Calculations on Au(SeO3)Cl (P-1, triclinic) with r2SCAN+rVV10 yield a 24 component of the elastic stiffness tensor in Voigt notation of 13.7 GPa, a 25 component of the elastic stiffness tensor in Voigt notation of 5.1 GPa, a 26 component of the elastic stiffness tensor in Voigt notation of 6.0 GPa, a 34 component of the elastic stiffness tensor in Voigt notation of 7.9 GPa, a 35 component of the elastic stiffness tensor in Voigt notation of 4.4 GPa and a 36 component of the elastic stiffness tensor in Voigt notation of -0.1 GPa.